Computed values

formula & symmetry & method & result \\
\hline
Sc$_{5}$IrPt$_{4}$ & P4/mmm, no. 123 & r2SCAN meta-GGA & unit cell volume 174.7 Å³; number of atoms in the cell 10 \\
Nb$_{5}$Ge$_{3}$ & P4mm, no. 99 & r2SCAN meta-GGA & unit cell volume 136.6 Å³; number of formula units Z 1 \\
ordered MgGeP$_{1.5}$Sb$_{0.5}$ & C2, no. 5 & r2SCAN meta-GGA & unit cell volume (16 atoms) 384.3 Å³ \\
BiSbV$_{2}$O$_{8}$ & I$\bar{4}$, no. 82 & r2SCAN+rVV10 & unit cell volume (Z = 2) 293.5 Å³ \\